1. scandium ruthenium rhodium silicide ScRuRhSi2 in I-4m2: DFT-r2SCAN field gradient Vzz (Sc) -2.82 ×10²¹ V/m², field gradient's asymmetry (Sc) 0.00, quadrupole coupling size (Sc) 15.0 MHz, highest NQR line (Sc) 3.21 MHz, field gradient Vzz (Ru) 2.60 ×10²¹ V/m², field gradient's asymmetry (Ru) 0.00
2. SrRh2Si in Pmmn: DFT-r2SCAN states at the Fermi level 0.41 per eV per atom
3. Fe2SiO4 olivine: r2SCAN+U mean electron effective mass 2.20 electron masses
4. gold platinum cobalt germanide AuPt2CoGe2 in P-6m2: DFT-r2SCAN (remark: without LO-TO splitting) highest zone-center phonon frequency 219 cm⁻¹
5. La-Mn-Ga compound La2MnGa6 in Fm-3m: DFT-r2SCAN shear modulus 44.7 GPa, Young's modulus 111 GPa, Poisson ratio 0.24, density 6.78 g/cm³, hydrostatic bulk modulus 70.1 GPa, universal anisotropy index 0.21
6. manganese silicide Mn3Si in Fm-3m, under biaxial strain of -0.5% in the (001) plane: MVS density of states within about 0.2 eV of the Fermi level 0.700 states/eV per atom, mean Fermi velocity 1.786 10⁵ m/s, spin polarisation near the Fermi level 49.68 %, largest spin moment on one atom 2.579 μB [lab value: unstrained Mn3Si (Heusler type, Fm-3m): ordered moment 2 μB (for Mn, Mn I site, approximate)]
7. niobium telluride NbTe5 in P2_1/m: r2SCAN+D4 (remark: the magnetic order is undecided) net magnetic moment 0.0 μB per atom
8. TmH3 in P63/mmc, (0001) surface, 12.8 Å film: DFT-PBEsol net magnetic moment 0.4 μB per atom
9. lithium tantalum oxide Li2TaO3 in Fddd: r2SCAN shifted to the HSE06 gap calculated onset above band gap 0.30 eV, onset of direct absorption at 10 per μm 2.12 eV, direct absorption at 589 nm 7.1 per μm, efficiency of an ideal solar cell 0.5 μm thick by direct absorption 20.5 %
10. Ruddlesden–Popper Sr3V2O7: DFT-r2SCAN magnetisation 0.16 T, spin polarisation at Fermi level 100 %
11. magnesium tungsten oxide Mg3WO6 in R-3: DFT-r2SCAN volume 11 Å³ per atom
12. europium silver antimonide EuAg4Sb2 in R-3m: DFT-r2SCAN unscreened plasma energy of free electrons 2.81 eV, least unscreened plasma energy over polarisations 2.70 eV, lowest plasmon 10.79 eV, sunlight absorbed by an opaque piece 55 %, daylight through a 10 nm film 24 %, width of hyperbolic range 0.00 eV
13. Ba(OH)I in Pnma: r2SCAN+rVV10 quadrupole coupling size (O) 8.29 MHz, highest NQR line (O) 2.49 MHz, field gradient Vzz (H) 4.52 ×10²¹ V/m², field gradient's asymmetry (H) 0.00, quadrupole coupling size (H) 0.312 MHz, highest NQR line (H) 0.235 MHz
14. ordered Zr0.5Ti0.5O2 in P2/c, Nb dopant on a Ti site: r2SCAN with HSE06 band edges (remark: further charges may be stable) zero phonon line (hole capture at charge 0) 3.91 eV, relaxation energy (hole capture at charge 0) 0.63 eV, mean phonon energy (hole capture at charge 0) 83 meV, lower bound on the Huang Rhys factor (hole capture at charge 0) 7.6, classical barrier to nonradiative capture (hole capture at charge 0) 4.22 eV, emission peak if radiative (hole capture at charge 0) 3.27 eV
15. cubic Xe(100)/cubic ScN(100) heterointerface: r2SCAN+rVV10 with HSE06 band edges valence offset (film less substrate) -4.25 eV, conduction offset (film less substrate) 1.80 eV
16. SrB2PtO6 in R-3, Zn dopant on a B site, 1 of 8 replaced: DFT-r2SCAN substitution energy 5.0 eV
17. NiHfAsO6 in P42nm: r2SCAN+U density 7.18 g/cm³
18. Ba(SCN)2 in C2/c: DFT-r2SCAN (remark: without LO-TO splitting) highest zone-center phonon frequency 2098 cm⁻¹
19. tin silicide SnSi5 in C2/m: DFT-r2SCAN lowest optical phonon at the zone centre (negative if imaginary) 64.91 cm⁻¹
20. calcium gold antimonide Ca2Au6Sb in P-3m1: DFT-r2SCAN formation energy -0.6 eV per atom
21. CdHg3Se2STe in Cm: HSE12 calculated smallest direct gap 0.495 eV
22. Mn4NiC2As in P-6m2: DFT-HSE06 (remark: doubtful) shear modulus (Hill average) 49.74 GPa, Young's modulus (Hill average) 130.3 GPa, elastic constant C11 206.6 GPa, elastic constant C12 79.72 GPa, elastic constant C13 71.69 GPa, elastic constant C33 171.0 GPa
23. Ca-Mg-Ni compound Ca3MgNi2 in C2/m: r2SCAN+rVV10 interband ε2 (0.5 eV) 73, interband ε2 (0.75 eV) 40, interband ε2 (1 eV) 26, interband ε2 (1.25 eV) 16, interband ε2 (1.5 eV) 11, interband ε2 (2 eV) 9.1
24. Sr-Ir-Zn compound Sr2Ir2Zn3 in C2/m: DFT-r2SCAN plasma frequency 3.58 eV, rms Fermi velocity 4.81 ×10⁵ m/s, resistivity times mean free path 19.6 ×10⁻¹⁶ Ω m², lowest plasma frequency 2.48 eV, highest plasma frequency 4.46 eV, resistivity times mean free path along best axis 14.5 ×10⁻¹⁶ Ω m²